When Br incorporated on the Se sublattice (BrSe) (site 3 of 3) in ordered Cd<sub>0.4</sub>Hg<sub>0.6</sub>Se<sub>0.6</sub>Te<sub>0.4</sub> (Cm, no. 8) (1-in-9 replacement) is calculated with N12 (remark: doubtful), the substitutional energy is -0.3 eV.
We ran DFT (r2SCAN) on As incorporated on the Sn sublattice (AsSn) in Bi<sub>2</sub>Pd<sub>6</sub>Sn (Cm, no. 8) (1-in-4 replacement) (remark: doubtful) and found that its substitutional energy is 1.1 eV.
We ran DFT (r2SCAN) on Ag substituting for Ni (next to 3 Ge, 3 Ni, 1 Pt and 3 Si) in Pt3Ni5Ge3Si5 (Cm) (1 in 10) and found that its substitutional energy is 2.3 eV.
When Si incorporated on the Ge sublattice (SiGe) in Al<sub>2</sub>AuBaGe (I4mm, no. 107) (1-in-5 replacement) is calculated with DFT (PBEsol), the substitutional energy is 0.2 eV.
We ran OFR2 on Sn incorporated on the Ta sublattice (SnTa) in Al<sub>2</sub>TaZn (P4/mmm, no. 123) (1-in-8 replacement) (remark: doubtful: it includes the strain energy of another functional's geometry) and found that its substitutional energy is 2.4 eV.
When Ba incorporated on the Rb sublattice (BaRb) in AuRbTe (P6<sub>3</sub>/mmc, no. 194) (1-in-8 replacement) is calculated with DFT (PBEsol) (remark: doubtful), the substitutional energy is -0.8 eV.
We ran r2SCAN+SOC on Al incorporated on the Ga sublattice (AlGa) (site 1 of 5) in Ba<sub>2</sub>CuGa<sub>7</sub> (C222, no. 21) (1-in-21 replacement) (remark: doubtful: it includes the strain energy of another functional's geometry) and found that its substitutional energy is 0.1 eV.
When Pb substituting for Bi in SrBi2O4 (R-3m) (1 in 8) is calculated with vdW-DF (remark: doubtful: it includes the strain energy of another functional's geometry), the substitutional energy is 0.9 eV.
When I incorporated on the Te sublattice (ITe) (5-fold site) in Ge<sub>2</sub>SbTe<sub>4</sub> (P-1, no. 2) (1-in-20 replacement) is calculated with hybrid DFT (HSE06), the substitutional energy is -0.6 eV.
We ran MACE-MPA-0 (machine-learned potential) on Ag incorporated on the In sublattice (AgIn) (6-fold site) in InSr<sub>2</sub> (P31m, no. 157) (1-in-9 replacement) (remark: doubtful: it relaxed to a cell whose proportions differ from the given one's by over 8%) and found that its substitutional energy is 0.3 eV.
We ran DFT (r2SCAN) on Zn substituting for Sn (9-fold site) in Sr3Ga2Sn3 (P21/m) (1 in 12) and found that its substitutional energy is 0.8 eV.
When vanadium incorporated on the Mo sublattice in CrMn<sub>3</sub>Mo<sub>2</sub> (R-3m, no. 166) (1-in-8 replacement) is calculated with DFT (PBEsol) (remark: doubtful: the cells may be in different spin or electronic states, so their differences needn't come from the stated change), the substitutional energy is -0.1 eV.